DFT results

According to r2SCAN+rVV10, C<sub>8</sub>H<sub>6</sub>BrN<sub>3</sub>S (P2<sub>1</sub>/c) has a formation energy of 0.05 eV per atom.

At the r²SCAN level, Ti<sub>2</sub>TaRu<sub>6</sub>Al<sub>3</sub> intermetallic (P-3m1) shows a calculated band gap of 0.00 eV.

According to r²SCAN, calcium zinc phosphide (Ca<sub>2</sub>ZnP<sub>2</sub>) (P6<sub>3</sub>/mmc) has a calculated least direct gap of 0.86 eV.

According to r²SCAN, a self-trapped electron in B<sub>2</sub>Ca<sub>3</sub>N<sub>4</sub> (Pnnm) (remark: no self-trapped carrier was found) has a trapping energy of 0.00 eV.

According to r2SCAN+rVV10 with HSE06 band edges, Fm-3m Rb2PbCl6(111) on I4/mcm CsN3(101) has a valence offset (film less substrate) of -1.62 eV and a conduction offset (film less substrate) of -4.75 eV.

According to r²SCAN, strontium platinum zinc arsenide (Sr<sub>2</sub>Pt<sub>3</sub>ZnAs<sub>4</sub>) (P-4m2) has a calculated band gap with spin-orbit coupling of 0.00 eV.

According to r²SCAN, WCr8 (I4/mmm) has a mean Bader charge (W) of -0.63 e and a mean Bader charge (Cr) of 0.08 e.

At the r²SCAN level, tin sulfide (Sn<sub>2</sub>S<sub>5</sub>) (C2/m) shows a formation energy of -0.04 eV per atom.

According to GGA-PBEsol, scandium sodium tin sulfide (ScNaSnS<sub>4</sub>) (Imma) has a bulk modulus of 54 GPa.

At the r2SCAN+rVV10 level, I4/mcm W5Si3(101) on Pm-3m HoMg(111) shows a work of separation of 3.68 J/m², a shortest distance across of 2.66 Å and a contact potential of 1.86 eV.

According to HSE, yttrium gold fluoride (YAu<sub>3</sub>F<sub>12</sub>) (R-3c) has a calculated least direct gap of 4.30 eV, a calculated band gap with spin-orbit coupling of 4.20 eV and a calculated least direct gap with spin-orbit coupling of 4.20 eV.

At the r²SCAN level, BeN<sub>4</sub>Si<sub>2</sub>Zn (I-4) shows a density of 4.18 g/cm³, an energy above competing phases of 51 meV/atom and a cohesive energy of 5.35 eV/atom.

At the r²SCAN level, half-Heusler NiSbTm (T = 600 K) shows a lattice thermal conductivity of 5.1 W/(m K), an isotopically pure lattice thermal conductivity of 5.2 W/(m K), a lattice thermal conductivity in 100 nm grains of 3.9 W/(m K), a lattice thermal diffusivity of 2.5 mm²/s, an isochoric heat capacity of 2.02 MJ/(m³ K) and a heat capacity weighted anharmonic linewidth percent of frequency of 2.1.

At the DFT-LDA level, C<sub>10</sub>H<sub>10</sub>Au<sub>2</sub>Cl<sub>2</sub>N<sub>2</sub>Se<sub>2</sub> (P-1) shows a hole mass (harmonic mean over directions) of 3.778 m_e.

At the r2SCAN+rVV10 level, C5H9LuN2O8 (C2221) shows a hole mass (along c) of 2.6 m_e, a hole mass (along b) of 13 m_e and a hole mass (along a) of 18 m_e.

At the r²SCAN level, LaPt2B (P6222) shows a mean linear thermal expansion at 300 K of 9.4 ppm/K, a mean linear thermal expansion from 300 to 1000 K of 9.9 ppm/K, a fully quasi harmonic thermal expansion at 300 K of 10.3 ppm/K, an electrons part of thermal expansion of -0.1 ppm/K, a mean Gruneisen parameter at 300 K of 1.77 and a thermal pressure at 300 K of 3.7 MPa/K.

At the r²SCAN level, Y<sub>3</sub>MgZn<sub>4</sub> intermetallic (R-3m) shows a mean Bader basin volume (Y) of 17.2 Å³, a mean Bader basin volume (Mg) of 7.6 Å³ and a mean Bader basin volume (Zn) of 27.9 Å³.

According to r2SCAN+rVV10, tetragonal calcium hydride iodide (001) deposited on tetragonal copper indium diselenide (110) has a work of separation of 0.223 J/m², a shortest distance across of 3.54 Å and an interface dipole of -0.259 eV.

According to r²SCAN, Sc8CoAl3 (P63mc) has a formation energy of -0.34 eV per atom.

At the r²SCAN level, the O 1s core level of C<sub>6</sub>H<sub>11</sub>N<sub>9</sub>O<sub>10</sub> (P2<sub>1</sub>) (reference: IrO2, in space group 136) shows an initial state part of the shift of -1.64 eV and a screening part of the shift of 2.72 eV.

According to r²SCAN, CsUO3F (P21/m) has a depth of the self-trapped electron's level of 1.58 eV and an electron self-trapping energy of 0.74 eV.

According to r2SCAN+rVV10, R-3m Bi(01-12) on R-3m ScAlCO(01-12) (remark: this method failed a lab check: work of separation) has a work of separation of 0.70 J/m².

According to r²SCAN, Y<sub>5</sub>Co<sub>2</sub> intermetallic (C2/c) has an elastic constant (C46) of -2.4 GPa.

According to DFT-LDA, kesterite Cu<sub>2</sub>GeS<sub>4</sub>Zn has a formation energy of -0.61 eV per atom.